Computed values

| Compound | Space group | Case | Theory | Remark | Result |
|---|---|---|---|---|---|
| ZrNBr on MoSi2N4 | - | - | r2SCAN+rVV10 with HSE06 band edges | - | electron barrier from the lower sheet into the upper -0.869 eV |
| La2Ag3AuSi4 | C222 | at 4.5 GPa | PET-MAD-S 1.6 (machine-learned potential) | without LO-TO splitting | highest zone-center phonon frequency 448 cm-1 |
| LaPd₂Au | P4/mmm, #123 | - | PET-OMAD-S (machine-learned potential) | - | lowest optical phonon at the zone centre (negative if imaginary) 77.86 cm⁻¹ |
| RbK₂Gd(AsO₄)₂ | P-3m1, #164 | - | DFT (r2SCAN) | - | net magnetic moment 0.50 μB/atom |
| Ag₂AlBS₄ | I-4, #82 | Mg atom occupying an Al lattice site (Mg_Al), defect formation energy minimized over growth conditions | r2SCAN with HSE06 band edges | - | formation energy with Fermi level in mid gap -0.21 eV |
| RbAg2VS4 | Ama2 | - | r2SCAN+rVV10 shifted to the HSE06 gap | - | refractive index at long wavelengths 2.43; electronic permittivity 5.88; refractive index at 589 nm 2.98; birefringence at long wavelengths 0.116; birefringence at 589 nm 0.166; onset of direct absorption at 1 per μm 2.10 eV |
| La₂Pd₂SiAs | P-6m2, #187 | - | DFT (r2SCAN) | - | colour CIELAB (L*) 66; colour CIELAB (a*) 12; colour CIELAB (b*) -1; colour CIELAB (C*) 12 |
| Mo₃RuIrPt | Amm2, #38 | at 16 GPa | DFT (PBEsol) | - | density of states within about 0.4 eV of the Fermi level 0.733 states/eV per atom |
| diamond cubic Si | Fd-3m | Au on Si's site next to Sb on Si's site | hybrid DFT (HSE06) | at or just beyond a band edge in HSE06 | transition level above valence band (-1/-2) 1.18 eV; transition level below conduction band (-1/-2) -0.04 eV |
| Nb₂SiTe₄ | P2/m, #10 | - | r2SCAN+rVV10 | metallic, and in good metals electrons carry most of the heat | bulk over shear modulus 1.60; longitudinal sound speed 3.33 km/s; transverse sound speed 1.95 km/s; mean sound speed 2.16 km/s; Debye temperature 217 K; minimum lattice thermal conductivity 0.46 W/(m K) |
| C₁₄H₂₀N₂NiO₈S₂ | P-1, #2 | - | r2SCAN+rVV10 | - | magnetisation 0.054 T |
| NiAs-type titanium(II) sulfide | - | calculated at 600 K | DFT (r2SCAN) | metallic, and in good metals electrons carry most of the heat; by r2SCAN, their part is 14 W/(m K) at 300 K; the lattice part leaves out scattering by electrons, so may be too high | lattice thermal conductivity (a) 9.9 W/(m K); lattice thermal conductivity (b) 9.9 W/(m K); lattice thermal conductivity (c) 15 W/(m K) |